Compound & Space group & Case & Method & Remark & Result \\
\hline
BiSbTe$_{3}$ & - & sheet & HSEsol & - & EA 4.31 eV \\
Tl$_{4}$S$_{3}$ & P2$_{1}$/c & (110)-oriented surface, outermost layer 3 Tl, subsurface TlS$_{2}$, from the bulk band edges & r²SCAN+rVV10 & - & surface EA 3.64 eV \\
Wadsley–Roth Nb$_{9}$VO$_{25}$ & - & (100)-oriented surface, outermost layer O, subsurface Nb (out of NbO), O (out of NbO$_{2}$), half a layer of O, NbO (out of NbO$_{2}$), O (out of NbO) and O, from the bulk band edges & HSE06 & - & surface EA 3.59 eV \\
Sr$_{2}$Fe$_{3}$O$_{3}$Se$_{2}$ & Pbam & (100)-oriented surface, outermost layer Fe, subsurface O, from the bulk band edges & r2SCAN & - & surface EA 2.50 eV \\
Sr$_{2}$YAlS$_{5}$ & Cmc2$_{1}$ & (100)-oriented surface, outermost layer Sr$_{2}$YAlS$_{5}$, subsurface Sr$_{2}$YAlS$_{5}$, from the bulk band edges & r2SCAN & - & surface EA 2.85 eV \\
α-CsB$_{5}$O$_{8}$ & - & (100)-oriented surface, outermost layer O, subsurface O and BO, from the bulk band edges & HSE06 & - & surface EA 1.21 eV \\
KSmP$_{4}$O$_{12}$ & C2/c & (110)-oriented surface, outermost layer O, subsurface Sm, from the bulk band edges & r2SCAN & 4f levels left out & surface EA 1.28 eV \\
LuYO$_{3}$ & C2 & (21$\bar{1}$)-oriented surface, outermost layer 3 O, subsurface 6 O, from the bulk band edges & HSE06 & - & surface EA 1.34 eV \\
ZnSnSbP & Cc & (001)-oriented surface, outermost layer half a layer of SbP, subsurface ZnSn, from the bulk band edges & HSE06 & - & surface EA 4.06 eV \\
CaGeO3 wollastonite & P-1 & (01-1) surface, ending in O over 2 O, from the bulk band edges & r2SCAN & - & surface EA 3.15 eV \\
ordered In$_{0.6}$Ga$_{0.4}$P$_{0.6}$Sb$_{0.4}$ & Cm & (010)-oriented surface, 6.3 Å film & HSE06 & - & surface EA 4.46 eV \\
CaLaAl3O7 & P21 & (001) surface, ending in O over LaAlO, from the bulk band edges & r2SCAN & - & surface EA 2.12 eV \\
CaNi2O5 & Pmmn & (100) surface, 3.6 Å film & r2SCAN & - & surface EA 4.74 eV \\
ordered Mg$_{0.25}$Cd$_{0.25}$Zn$_{0.5}$Te & I$\bar{4}$2m & (110)-oriented surface, outermost layer MgCdTe$_{2}$, subsurface Zn$_{2}$Te$_{2}$, from the bulk band edges & r²SCAN+rVV10 & - & surface EA 3.68 eV \\
AgHg2AlTe4 & I-42m & (110) surface, ending in AgAlTe2 over Te, from the bulk band edges & HSE06 & - & surface EA 4.50 eV \\
CuMoO$_{4}$-III & P$\bar{1}$ & (001)-oriented surface, outermost layer O, subsurface O and Mo, from the bulk band edges & HSE06 & - & surface EA 6.31 eV \\